{"compound": "Ni₅₀W₃₀B₂₀ glass", "method": "DFT (r2SCAN)", "remark": "a learned potential made the glass", "harmonic heat capacity at 100 K [J g⁻¹ K⁻¹]": 0.144, "harmonic heat capacity at 150 K [J g⁻¹ K⁻¹]": 0.192, "harmonic heat capacity at 200 K [J g⁻¹ K⁻¹]": 0.220, "harmonic heat capacity at 250 K [J g⁻¹ K⁻¹]": 0.239, "harmonic heat capacity at 300 K [J g⁻¹ K⁻¹]": 0.251, "harmonic heat capacity at 400 K [J g⁻¹ K⁻¹]": 0.265}
{"compound": "chalcopyrite zinc silicon arsenide", "system": "interstitial arsenic (Asᵢ), at the allowed chemical potentials that minimize its formation energy", "method": "r2SCAN with HSE06 band edges", "defect formation energy at the valence band maximum (q = +3) [eV]": 3.17, "defect formation energy at the valence band maximum (q = +2) [eV]": 2.87, "defect formation energy at the valence band maximum (q = +1) [eV]": 2.72, "defect formation energy at the valence band maximum (q = 0) [eV]": 3.49, "defect formation energy at the valence band maximum (q = -1) [eV]": 4.55, "defect formation energy at the valence band maximum (q = -2) [eV]": 7.02}